First-principles data

We ran r2SCAN+D3(BJ) on C5H5FAtN [P2_1/m, no. 11] and found that its unit cell volume (Z = 2) is 367.1 Å³. When zinc-blende GaAs [F-43m] is calculated with WC, the unit cell volume (8 atoms) is 185.8 Å³. When magnesium tetraboride [Pnma, no. 62] is calculated with HSE06+D3, the cell volume is 171.4 Å³ and the number of formula units Z is 4. When Ni1 Pt2 Zr1 [P4/mmm, no. 123] is calculated with PET-OMat-S (machine-learned potential), the volume of the conventional unit cell (4 atoms) is 61.98 Å³. When Mo1 O4 Zr1 [P2/c, no. 13] is calculated with r²SCAN, the unit cell volume (12 atoms) is 143.9 Å³ and the volume per atom is 11.99 Å³. We ran WC on Al2 Mo1 [I4/mmm, no. 139] and found that its volume of the conventional unit cell is 91.04 Å³, its number of formula units Z is 2 and its volume per atom is 15.17 Å³. When O6 Pb1 Sr1 Zr2 [P4/mmm, no. 123] is calculated with GGA-PBEsol, the unit cell volume (10 atoms) is 141.7 Å³ and the volume per atom is 14.17 Å³. We ran r²SCAN on ScAlO3 [R32] and found that its conventional cell volume (hexagonal axes, 30 atoms) is 301.8 Å³. We ran PET-OMat-S (machine-learned potential) on thallium [P6_3/mmc, no. 194] and found that its cell volume V (2 atoms) is 63.06 Å³ and its volume per atom is 31.53 Å³. When Cu1 Pt1 Ti1 [P4/nmm, no. 129] is calculated with r²SCAN, the volume of the unit cell is 87.27 Å³ and the number of formula units Z is 2. When Ba1 Co1 Pb3 Sr1 [Fddd, no. 70] is calculated with GGA-PBE, the unit-cell volume is 3277 Å³ and the number of atoms in the cell is 96. We ran PET-OMat-S (machine-learned potential) on C1 N1 Nb2 [R-3m, no. 166] and found that its conventional cell volume (hexagonal axes) is 135.9 Å³ and its number of formula units Z is 3. We ran GGA-PBE on B4 Mo1 V1 [P-6m2, no. 187] and found that its volume of the unit cell is 105.5 Å³ and its number of formula units Z is 2. We ran r²SCAN on B4 Fe4 Pr1 [P4_2/n, no. 86] and found that its cell volume V is 197.3 Å³ and its number of atoms in the cell is 18. When Fe6 Ni1 Pt12 [R-3, no. 148] is calculated with r²SCAN, the cell volume (hexagonal axes) is 816.2 Å³ and the number of formula units Z is 3. When Ti5TaFe6 [Cmmm] is calculated with r²SCAN, the unit cell volume (24 atoms) is 315.6 Å³ and the volume per atom is 13.15 Å³.